First-principles data

compound & symmetry & functional & result \\
\hline
vanadium cobalt nickel silicide (VCoNiSi3) & R3m, #160 & GGA-PBEsol & cell volume (hexagonal axes) 232.0 Å³; number of formula units Z 3 \\
Cu4OS & P-43m, #215 & GGA-PBEsol & conventional cell volume (6 atoms) 92.91 Å³ \\